DFT results

[r²SCAN] kesterite copper magnesium tin selenide: magnetic moment = 0.00 μB per formula unit
[WC] MnSe [R-3m]: total spin moment per formula unit = 0.00 μB
[r²SCAN] olivine-type Ca2SiSe4: total magnetic moment = 0.00 μB per formula unit
[r²SCAN] HfFeAl4 [Pmma]: net magnetic moment = 0.00 μB per formula unit